Computed values

PBEsol+D3 gives an orthorhombic Ca3NAs(001) slab (10.0 Å film) (remark: doubtful: it includes the strain energy of another functional's geometry) a surface energy of 1.22 J m⁻². r²SCAN+rVV10 gives the (10-10) surface of BaCuBi (P63/mmc) a surface energy of 0.74 J m⁻². r²SCAN gives a thortveitite-type cadmium pyrovanadate(110) slab (5.5 Å film) (remark: doubtful: it includes the strain energy of another functional's geometry) a surface energy of 0.58 J m⁻². r²SCAN gives a WNiP2(10-14) slab (P6_3/mmc, no. 194) (no spin) a surface energy of 1.63 J m⁻². r²SCAN+rVV10 predicts that an AcRh(110) slab (Pm-3m, no. 221) has a surface energy of 0.91 J m⁻². r²SCAN gives a scandium oxyfluoride(011) slab (Fddd, no. 70) (another cut) (remark: may be polar) a surface energy of 1.22 J m⁻². r²SCAN gives a ZrSi2-type LuGe2(010) slab a surface energy of 1.40 J m⁻². r²SCAN+rVV10 predicts that a ruthenium monohydride(111) slab (Fm-3m, no. 225) has a surface energy of 2.16 J m⁻². PET-OMat-S+D3(BJ) (machine-learned potential) predicts that the (11-20) surface of Cd2HgSeTe2 (P3m1) (4.5 Å film) has a surface energy of 0.29 J m⁻². vdW-DF gives the (010) surface of TiVO4 (Cmmm) (13.0 Å film) (remark: doubtful: it includes the strain energy of another functional's geometry) a surface energy of 0.38 J m⁻². r²SCAN predicts that a CuGe2P3(101) slab (Cc, no. 9) has a surface energy of 0.89 J m⁻². GGA-PBE gives the (111) surface of LaMg3 (Fm-3m) a surface energy of 0.93 J m⁻². r²SCAN+rVV10 predicts that the (001) surface of MgHgGeS4 (I-4) has a surface energy of 0.55 J m⁻². GGA-PBE gives the (101) surface of Na2Zn (I4/mcm) (11.2 Å film) a surface energy of 0.28 J m⁻². GGA-PBE predicts that the (10-10) surface of ThTc2 (P63/mmc) has a surface energy of 1.82 J m⁻². PET-MAD-S 1.6 (machine-learned potential) predicts that a HfZrCN(11-20) slab (P3m1, no. 156) (4.8 Å film) has a surface energy of 3.03 J m⁻². PET-OMat-S (machine-learned potential) predicts that a Pt2Ni3(001) slab (C2/m, no. 12) (4.2 Å film) has a surface energy of 2.15 J m⁻². GGA-PBE gives the (0001) surface of C40 NbSi2 (P6422) (11.0 Å film) (remark: doubtful: it includes the strain energy of another functional's geometry) a surface energy of 2.24 J m⁻². GGA-PBEsol gives a Fe3Ni(010) slab (Cmmm, no. 65) (5.8 Å film) a surface energy of 2.63 J m⁻². GGA-PBEsol predicts that a corundum-type indium(III) oxide(0001) slab (R-3c, no. 167) (12.1 Å film) has a surface energy of 1.22 J m⁻². RPBE gives the (100) surface of NaAlGe (P4/nmm) (8.4 Å film) (remark: doubtful: it includes the strain energy of another functional's geometry) a surface energy of 0.47 J m⁻². revPBE gives a rhombohedral bismuth(0001) slab (R-3m, no. 166) (15.5 Å film) (remark: doubtful: it includes the strain energy of another functional's geometry) a surface energy of 0.05 J m⁻². As measured, Bi (phase not stated) has a mean surface energy of 0.55 J/m² (523 K, approximate value). GGA-PBEsol predicts that a CoNiSi2(110) slab (Pmm2, no. 25) (8.6 Å film) has a surface energy of 1.50 J m⁻². r²SCAN predicts that a Dy3Ag4Ge4(114) slab (Immm, no. 71) has a surface energy of 1.19 J m⁻². PW91 predicts that the (010) surface of YIn2N3 (Immm) (9.6 Å film) (remark: doubtful: it includes the strain energy of another functional's geometry) has a surface energy of 0.71 J m⁻². GGA-PBE predicts that an iridium monoboride(10-11) slab (P6_3/mmc, no. 194) (another cut) has a surface energy of 1.96 J m⁻². r²SCAN gives the (01-13) surface of K3Bi4Te8 (P-3m1) a surface energy of 0.20 J m⁻². GGA-PBE predicts that a Ta2Mo2CN(100) slab (I-4m2, no. 119) (6.5 Å film) (remark: doubtful: it includes the strain energy of another functional's geometry) has a surface energy of 2.14 J m⁻². GGA-PBE predicts that an Ir2Be(101) slab (I4/mmm, no. 139) has a surface energy of 2.29 J m⁻². AM05 predicts that an Al2AsBi(11-20) slab (P3m1, no. 156) (12.8 Å film) (remark: doubtful: it includes the strain energy of another functional's geometry) has a surface energy of 0.37 J m⁻². GGA-PBEsol gives a CoPdNiSi6(100) slab (Imm2, no. 44) (5.7 Å film) a surface energy of 1.54 J m⁻². GGA-PBEsol gives the (001) surface of TaNi2 (I4/mmm) (7.8 Å film) a surface energy of 2.77 J m⁻².